Simulation summary

LaAu2Ga2Sn (P-3m1) was studied in r²SCAN, where its ωp equals 4.94 eV, its rms electron group velocity at EF equals 7.26 ×10⁵ m/s, its ρ0 × λ equals 15.6 ×10⁻¹⁶ Ω m², its smallest intraband plasma frequency equals 3.92 eV, its max. plasma freq. equals 5.38 eV and its product of bulk resistivity and mean free path (ρ0λ) along the optimal axis equals 13.5 ×10⁻¹⁶ Ω m².
CaY3Co (Pm-3m) was studied in r²SCAN, where its ωp equals 2.32 eV, its rms electron group velocity at EF equals 2.20 ×10⁵ m/s and its ρ0 × λ equals 22.4 ×10⁻¹⁶ Ω m².
La2Mg3Co2Al (Cm) was studied in r²SCAN, where its ωp equals 3.04 eV, its rms electron group velocity at EF equals 3.47 ×10⁵ m/s, its ρ0 × λ equals 19.7 ×10⁻¹⁶ Ω m², its smallest intraband plasma frequency equals 2.62 eV, its max. plasma freq. equals 3.60 eV and its product of bulk resistivity and mean free path (ρ0λ) along the optimal axis equals 14.2 ×10⁻¹⁶ Ω m².
Hf2ZrPd3 (P4/mmm) was studied in r²SCAN, where its ωp equals 4.85 eV, its rms electron group velocity at EF equals 4.67 ×10⁵ m/s, its ρ0 × λ equals 10.3 ×10⁻¹⁶ Ω m², its smallest intraband plasma frequency equals 2.80 eV, its max. plasma freq. equals 5.61 eV and its product of bulk resistivity and mean free path (ρ0λ) along the optimal axis equals 7.86 ×10⁻¹⁶ Ω m².